With r2SCAN with HSE06 band edges, we obtain for the point defect Vac_O in tetragonal perovskite SrZrO3 (Wyckoff site 4a, x = 0, y = 0, z = 0.25) (remark: further charges may be stable; The perfect crystal gains by a distortion that a defect or a carrier set off in another calculation, so it is probably unstable at 0 K, and these numbers are for the undistorted form) a number of unpaired electrons (q = +2) of 0.00, a number of unpaired electrons (q = +1) of 1 and a number of unpaired electrons (q = 0) of 0.00.